[r2SCAN meta-GGA] YSc2Se (No. 63) (remark: metallic, and in good metals electrons carry most of the heat): bulk/shear modulus ratio = 1.46, P-wave velocity V_P = 5.34 km/s, S-wave velocity V_S = 3.19 km/s, average sound velocity = 3.53 km/s, Debye temperature T_D = 369 K, minimum lattice thermal conductivity = 0.80 W/m-K
[r2SCAN+U] Ce2In5Cl12 (No. 12): largest spin magnetic moment in an atom-centered sphere = 0.99 Bohr magnetons
[HSE06 hybrid DFT] MgAgAs-type ErPtSb, CB electrons: Seebeck coefficient at room temperature and a carrier concentration of 1e+18 cm⁻³ = -214 μV/K, Seebeck coefficient at room temperature and a carrier concentration of 1e+19 cm⁻³ = -142 μV/K, Seebeck coefficient at room temperature and a carrier concentration of 1e+20 cm⁻³ = -159 μV/K, Seebeck coefficient at room temperature and a carrier concentration of 1e+21 cm⁻³ = -61 μV/K
[MACE-MPA-0 (machine-learned potential)] Ba4ZrTa3O12 (No. 166): C44 = 18.68 GPa, maximum zone-centre vibrational frequency of the computational cell = 651.5 cm-1, Voigt-Reuss-Hill Poisson ratio ν_VRH = 0.354, polycrystalline longitudinal sound velocity = 4.470 km/s, transverse sound velocity v_t of the polycrystalline aggregate = 2.127 km/s, Debye temperature from elastic constants = 286.4 K